First-principles data

AgMg2InS4 [I-42m]; r²SCAN; vibrational entropy at 50 K: 36.8 J/(mol K); vibrational entropy at 100 K: 89.6 J/(mol K); vibrational entropy at 200 K: 182.4 J/(mol K); vibrational entropy at 298 K: 250.4 J/(mol K); vibrational entropy at 600 K: 382.4 J/(mol K); vibrational entropy at 1000 K: 482.4 J/(mol K)
Ni₉ZnSb₂ [I4/mmm], I4/mmm-ordered, unlike-pair fraction 67%; PBEsol+DMFT; Sommerfeld coefficient γ: 34.87 mJ/(mol K²)
TiW [Fd3̄m]; r²SCAN; energy above the convex hull: 36 meV atom⁻¹; crystal binding energy relative to isolated atoms: 6.34 eV per atom; DOS(E_F): 1.38 per eV per atom; Sommerfeld constant without mass enhancement: 6.52 mJ/(mol K²); ρ: 11.93 g/cm³; formation energy E_f calculated with spin–orbit coupling (SOC): -0.003 eV per atom
Sc₄MgSi₂ [Ibam]; PET-OMat, harmonic, on a structure that the potential relaxed and DFT didn't; MLIP ratio of the top to the bottom of the first phonon gap (1 if gapless): 1.02; zero-point energy from a machine-learned potential: 38.1 meV atom⁻¹; vibrational entropy at 298 K by a learned potential: 197.4 J/(mol K)
GaAl [P1̄]; r²SCAN; energy above the convex hull: 92 meV atom⁻¹; crystal binding energy relative to isolated atoms: 3.12 eV per atom; DOS(E_F): 0.37 per eV per atom; Sommerfeld constant without mass enhancement: 1.76 mJ/(mol K²); ρ: 4.84 g/cm³
Sr₃CoRhO₆ [C2/c]; r2SCAN+U; constant-volume heat capacity at 50 K: 42 J/(mol K); constant-volume heat capacity at 100 K: 111 J/(mol K); constant-volume heat capacity at 200 K: 192 J/(mol K); constant-volume heat capacity at 298 K: 228 J/(mol K); constant-volume heat capacity at 600 K: 261 J/(mol K); constant-volume heat capacity at 1000 K: 270 J/(mol K)
CaAl₂ [Imma]; r²SCAN; energy above the convex hull: 32 meV atom⁻¹; crystal binding energy relative to isolated atoms: 3.42 eV per atom; DOS(E_F): 0.31 per eV per atom; Sommerfeld constant without mass enhancement: 2.16 mJ/(mol K²); ρ: 2.30 g/cm³; vs expt.: CaAl2 (Fd-3m): density 2.405 g/cm³ (X-ray density)
Hf₁₅Ti₁₆CoAl₁₆ [P3̄m1], temperature: 300; PET-OMat, anharmonic (SCPH), at 300 K, on a structure that the potential relaxed and DFT didn't; MLIP-based SCPH volume V at T = 300 K: 18.15 A^3/atom; SCPH vibrational entropy S_vib at 300 K (MLIP): 1507 J/(mol K)
Sc2TiPtN [P4/mmm]; PBEsol+DMFT; Sommerfeld coefficient γ: 10.850 mJ/(mol K²)
Co₂AlGe₂ [P3̄m1], (0001) slab, d_slab = 4.7 Å; PBEsol+DMFT; Sommerfeld coefficient γ: 4.325 mJ/(mol K²)
Mn8Ge [Fmmm]; r²SCAN; energy above the convex hull: 28 meV atom⁻¹; crystal binding energy relative to isolated atoms: 3.35 eV per atom; DOS(E_F): 0.58 per eV per atom; Sommerfeld constant without mass enhancement: 12.24 mJ/(mol K²); ρ: 6.40 g/cm³
Mg2Cd2CoCu3 [P4mm], 1 + 1 superlattice; PBEsol+DMFT; Sommerfeld coefficient γ: 22.280 mJ/(mol K²)
Sc₂V₂O₇ [C2/m], (010) slab, d_slab = 4.4 Å; PBEsol+DMFT; Sommerfeld coefficient γ: 106.34 mJ/(mol K²)
Sc₂Ga₉Al [P4/mmm]; r²SCAN; energy above the convex hull: 74 meV atom⁻¹; crystal binding energy relative to isolated atoms: 3.37 eV per atom; DOS(E_F): 0.44 per eV per atom; Sommerfeld constant without mass enhancement: 12.4 mJ/(mol K²); ρ: 6.04 g/cm³
Rh3B [Cmcm]; r²SCAN; energy above the convex hull: 21 meV atom⁻¹; crystal binding energy relative to isolated atoms: 5.84 eV per atom; DOS(E_F): 0.96 per eV per atom; Sommerfeld constant without mass enhancement: 9.04 mJ/(mol K²); ρ: 11.07 g/cm³
Hf₃N₂ [P3̄m1]; r²SCAN; energy above the convex hull: 98 meV atom⁻¹; crystal binding energy relative to isolated atoms: 7.24 eV per atom; DOS(E_F): 0.51 per eV per atom; Sommerfeld constant without mass enhancement: 5.95 mJ/(mol K²); ρ: 13.54 g/cm³; formation energy E_f calculated with spin–orbit coupling (SOC): -1.509 eV per atom